Simulation summary

Crystal & Space group & Method & Result \\
\hline
Mg4Pt2GaSi & P-6m2 & r²SCAN & convex hull distance ΔE_hull 0.0 meV/atom; cohesive energy 3.91 eV per atom; DOS at E_F 0.15 per eV per atom; bare linear specific-heat coefficient γ_b 2.80 mJ/(mol K²); ρ_calc 7.03 g cm⁻³; formation energy E_f calculated with spin–orbit coupling (SOC) -0.690 eV per atom \\
FeCr3(PO4)6 & P1 & r2SCAN+U & convex hull distance ΔE_hull 94 meV/atom; DOS at E_F 0.21 per eV per atom; bare linear specific-heat coefficient γ_b 17.0 mJ/(mol K²); ρ_calc 3.09 g cm⁻³ \\